Computed values

Crystal, Space group, Method, Result
MgNi2Ga, #123, r2SCAN, cell volume (4 atoms) 51.33 Å³; volume per atom 12.83 Å³
Cu3Zn3In, R-3m, r2SCAN, "cell volume (hexagonal axes, 21 atoms) 312.9 Å³"
Sc4Rh3Cu, #123, r2SCAN, cell volume 133.4 Å³; number of atoms in the cell 8; volume per atom 16.68 Å³
Sr7CaP4, R3m, WC, cell volume (hexagonal axes) 1376 Å³; number of formula units Z 3
Rb3AgSnO5, P-1, r2SCAN+rVV10, cell volume (Z = 2) 395.0 Å³
LiGa3, #194, r2SCAN, cell volume (8 atoms) 130.3 Å³
BaSrZr2S6, #187, optB88-vdW, cell volume 250.9 Å³; number of atoms in the cell 10; volume per atom 25.09 Å³
CsLiB2C14, #47, r2SCAN, cell volume 434.5 Å³; number of formula units Z 2